Calculated properties

formula	symmetry	system	method	remark	result
CuPdF4	#14	at 300 K	r2SCAN+rVV10	-	lattice heat conductivity 4.0 W/m-K; isotopically pure lattice thermal conductivity 4.0 W/m-K; phonon thermal conductivity for a grain size of 100 nm 3.5 W/m-K; lattice thermal diffusivity 1.4 mm²/s; C_V 2.76 MJ/(m³ K); C_v-weighted anharmonic phonon linewidth as % of frequency 3.3
IrSb2	#14	at 300 K	r²SCAN	-	lattice heat conductivity 18 W/m-K; isotopically pure lattice thermal conductivity 19 W/m-K; phonon thermal conductivity for a grain size of 100 nm 8.7 W/m-K; lattice thermal diffusivity 10 mm²/s; C_V 1.77 MJ/(m³ K); C_v-weighted anharmonic phonon linewidth as % of frequency 0.23
tavorite-type V(PO4)F	-	at 300 K	r2SCAN+U	-	κ_ph ∥ a 12 W/m-K; LTC along the b-axis 4.9 W/m-K; lattice part of the thermal conductivity along c 11 W/m-K
La2TiS5	#62	at 300 K	r²SCAN	-	κ_ph ∥ a 1.8 W/m-K; LTC along the b-axis 2.8 W/m-K; lattice part of the thermal conductivity along c 1.9 W/m-K
Rb2Li2GeO4	#2	at 300 K	r²SCAN	-	κ_ph ∥ a 1.4 W/m-K; LTC along the b-axis 1.3 W/m-K; lattice part of the thermal conductivity along c 1.1 W/m-K
Sc3IrO6	#148	at 600 K	r²SCAN	-	κ_ph ∥ a 5.7 W/m-K; LTC along the b-axis 5.7 W/m-K; lattice part of the thermal conductivity along c 5.4 W/m-K
Ba2MgBiAs	#36	at 300 K	r2SCAN+rVV10	-	lattice heat conductivity 2.0 W/m-K; isotopically pure lattice thermal conductivity 2.0 W/m-K; phonon thermal conductivity for a grain size of 100 nm 1.4 W/m-K; lattice thermal diffusivity 1.8 mm²/s; C_V 1.12 MJ/(m³ K); C_v-weighted anharmonic phonon linewidth as % of frequency 1.4
LaBi2O4I	#123	at 300 K	r²SCAN	-	κ_ph ∥ a 6.7 W/m-K; LTC along the b-axis 6.7 W/m-K; lattice part of the thermal conductivity along c 1.2 W/m-K
MgO	#72	at 600 K	r²SCAN	-	lattice heat conductivity 18 W/m-K; isotopically pure lattice thermal conductivity 18 W/m-K; phonon thermal conductivity for a grain size of 100 nm 12 W/m-K; lattice thermal diffusivity 5.3 mm²/s; C_V 3.37 MJ/(m³ K); C_v-weighted anharmonic phonon linewidth as % of frequency 1.9
RbNiCl3	#194	at 300 K	r2SCAN+U	-	lattice heat conductivity 1.3 W/m-K; isotopically pure lattice thermal conductivity 1.4 W/m-K; phonon thermal conductivity for a grain size of 100 nm 1.3 W/m-K; lattice thermal diffusivity 0.86 mm²/s; C_V 1.57 MJ/(m³ K); C_v-weighted anharmonic phonon linewidth as % of frequency 7.9
Ba2BiInS5	#36	at 600 K	r2SCAN+rVV10	-	lattice heat conductivity 0.89 W/m-K; isotopically pure lattice thermal conductivity 0.90 W/m-K; phonon thermal conductivity for a grain size of 100 nm 0.77 W/m-K; lattice thermal diffusivity 0.60 mm²/s; C_V 1.50 MJ/(m³ K); C_v-weighted anharmonic phonon linewidth as % of frequency 6.2
BaCoNb2O8	#2	at 300 K	r2SCAN+U	-	κ_ph ∥ a 1.6 W/m-K; LTC along the b-axis 2.3 W/m-K; lattice part of the thermal conductivity along c 1.4 W/m-K
ThNCl	#129	at 600 K	r²SCAN	-	lattice heat conductivity 3.9 W/m-K; isotopically pure lattice thermal conductivity 4.0 W/m-K; phonon thermal conductivity for a grain size of 100 nm 3.4 W/m-K; lattice thermal diffusivity 1.9 mm²/s; C_V 2.03 MJ/(m³ K); C_v-weighted anharmonic phonon linewidth as % of frequency 3.7
Lu3(SeO3)4F	#173	at 300 K	r²SCAN	-	κ_ph ∥ a 0.91 W/m-K; LTC along the b-axis 0.91 W/m-K; lattice part of the thermal conductivity along c 1.8 W/m-K
Na4Al3Ge3O12Br	P-43n	at 300 K	r²SCAN	-	lattice heat conductivity 3.8 W/m-K; isotopically pure lattice thermal conductivity 3.8 W/m-K; phonon thermal conductivity for a grain size of 100 nm 2.2 W/m-K; lattice thermal diffusivity 2.0 mm²/s; C_V 1.86 MJ/(m³ K); C_v-weighted anharmonic phonon linewidth as % of frequency 2.4
AgGaGeO4	#82	at 600 K	r²SCAN	-	lattice heat conductivity 1.3 W/m-K; isotopically pure lattice thermal conductivity 1.3 W/m-K; phonon thermal conductivity for a grain size of 100 nm 1.2 W/m-K; lattice thermal diffusivity 0.51 mm²/s; C_V 2.58 MJ/(m³ K); C_v-weighted anharmonic phonon linewidth as % of frequency 7.3
In2VTe4	P-3m1	at 300 K	r2SCAN+rVV10	-	lattice heat conductivity 5.8 W/m-K; isotopically pure lattice thermal conductivity 5.9 W/m-K; phonon thermal conductivity for a grain size of 100 nm 3.2 W/m-K; lattice thermal diffusivity 4.7 mm²/s; C_V 1.22 MJ/(m³ K); C_v-weighted anharmonic phonon linewidth as % of frequency 1.1
simmonsite (Na2LiAlF6)	-	at 300 K	r²SCAN	-	lattice heat conductivity 2.3 W/m-K; isotopically pure lattice thermal conductivity 2.3 W/m-K; phonon thermal conductivity for a grain size of 100 nm 2.0 W/m-K; lattice thermal diffusivity 0.69 mm²/s; C_V 3.28 MJ/(m³ K); C_v-weighted anharmonic phonon linewidth as % of frequency 5.3
KNaMg2Si4O10F2	C2/m	at 600 K	r²SCAN	-	lattice heat conductivity 4.2 W/m-K; isotopically pure lattice thermal conductivity 4.2 W/m-K; phonon thermal conductivity for a grain size of 100 nm 4.0 W/m-K; lattice thermal diffusivity 1.4 mm²/s; C_V 3.01 MJ/(m³ K); C_v-weighted anharmonic phonon linewidth as % of frequency 4.0
CeBiOS2	#129	at 300 K	r2SCAN+rVV10	metallic, and in good metals electrons carry most of the heat; the lattice part leaves out scattering by electrons, so may be too high	κ_ph ∥ a 4.2 W/m-K; LTC along the b-axis 4.2 W/m-K; lattice part of the thermal conductivity along c 0.68 W/m-K
FrZnI3	#36	at 300 K	r2SCAN+rVV10	-	κ_ph ∥ a 0.28 W/m-K; LTC along the b-axis 0.14 W/m-K; lattice part of the thermal conductivity along c 0.29 W/m-K
PdF4	Fdd2	at 600 K	r²SCAN	-	κ_ph ∥ a 1.9 W/m-K; LTC along the b-axis 2.5 W/m-K; lattice part of the thermal conductivity along c 1.3 W/m-K
Al5O3N3	Pmm2	at 600 K	r²SCAN	-	κ_ph ∥ a 57 W/m-K; LTC along the b-axis 15 W/m-K; lattice part of the thermal conductivity along c 26 W/m-K
AgZn2BO4	#121	at 600 K	r²SCAN	-	lattice heat conductivity 3.0 W/m-K; isotopically pure lattice thermal conductivity 3.1 W/m-K; phonon thermal conductivity for a grain size of 100 nm 2.5 W/m-K; lattice thermal diffusivity 0.85 mm²/s; C_V 3.59 MJ/(m³ K); C_v-weighted anharmonic phonon linewidth as % of frequency 4.7
AgCuGa2O4	#187	at 600 K	r²SCAN	-	lattice heat conductivity 9.7 W/m-K; isotopically pure lattice thermal conductivity 9.8 W/m-K; phonon thermal conductivity for a grain size of 100 nm 7.0 W/m-K; lattice thermal diffusivity 2.9 mm²/s; C_V 3.38 MJ/(m³ K); C_v-weighted anharmonic phonon linewidth as % of frequency 3.8
MgGaAlSe4	#82	at 600 K	r2SCAN+rVV10	-	lattice heat conductivity 3.6 W/m-K; isotopically pure lattice thermal conductivity 3.6 W/m-K; phonon thermal conductivity for a grain size of 100 nm 2.4 W/m-K; lattice thermal diffusivity 2.2 mm²/s; C_V 1.61 MJ/(m³ K); C_v-weighted anharmonic phonon linewidth as % of frequency 2.1
CoPtF6	#148	at 600 K	r2SCAN+U	-	κ_ph ∥ a 3.9 W/m-K; LTC along the b-axis 3.9 W/m-K; lattice part of the thermal conductivity along c 5.3 W/m-K
Mg2MnHfO6	#146	at 300 K	r2SCAN+U	-	κ_ph ∥ a 9.5 W/m-K; LTC along the b-axis 9.5 W/m-K; lattice part of the thermal conductivity along c 9.8 W/m-K
scheelite-type KTcO4	-	at 300 K	r²SCAN	-	lattice heat conductivity 0.91 W/m-K; C_V 1.88 MJ/(m³ K)
BaAsSe3	P21/c	at 300 K	r2SCAN+rVV10	-	lattice heat conductivity 0.91 W/m-K; isotopically pure lattice thermal conductivity 0.91 W/m-K; phonon thermal conductivity for a grain size of 100 nm 0.69 W/m-K; lattice thermal diffusivity 0.69 mm²/s; C_V 1.32 MJ/(m³ K); C_v-weighted anharmonic phonon linewidth as % of frequency 2.3
stannite Ag2ZnSnS4	-	at 300 K	r²SCAN	-	κ_ph ∥ a 1.6 W/m-K; LTC along the b-axis 1.6 W/m-K; lattice part of the thermal conductivity along c 0.86 W/m-K
BaVAs2O8	#14	at 300 K	r2SCAN+U	-	κ_ph ∥ a 1.1 W/m-K; LTC along the b-axis 1.1 W/m-K; lattice part of the thermal conductivity along c 1.2 W/m-K